First-principles data

At the HSE06 + SOC level, AlP0.8125Sb0.1875/AlP on AlP0.8125Sb0.1875(001) shows a conduction band discontinuity ΔEc (positive if higher in AlP) of -0.131 eV, a valence band discontinuity ΔEv (positive if higher in AlP0.8125Sb0.1875) of 0.538 eV, a calculated band gap of AlP0.8125Sb0.1875 of 1.59 eV and a calculated band gap of AlP of 1.99 eV.
At the a dielectric-dependent hybrid + SOC level, PbSnO3/KTa0.25Sb0.75O3, pseudomorphic on PbSnO3(001) (remark: this method failed a lab check: barrier for electrons) shows a conduction band discontinuity ΔEc (positive if higher in KTa0.25Sb0.75O3) of -1.417 eV.
According to HSE06 + SOC, Al0.6875Ga0.3125As/Al0.1875Ga0.8125As, pseudomorphic on GaAs(001) has a conduction band discontinuity ΔEc (positive if higher in Al0.1875Ga0.8125As) of -0.130 eV, a valence band discontinuity ΔEv (positive if higher in Al0.6875Ga0.3125As) of -0.290 eV, a calculated band gap of Al0.6875Ga0.3125As of 1.954 eV and a calculated band gap of Al0.1875Ga0.8125As of 1.534 eV.
At the a dielectric-dependent hybrid + SOC level, BaSnO3/SrZr0.75Ti0.25O3 on SrZr0.75Ti0.25O3(001) (remark: this method failed a lab check: barrier for electrons) shows a conduction band discontinuity ΔEc (positive if higher in SrZr0.75Ti0.25O3) of 1.599 eV.